DFT results

* Tl3BiSe4 (#166): r2SCAN+rVV10 cell volume (hexagonal axes) 682.3 Å³, number of formula units Z 3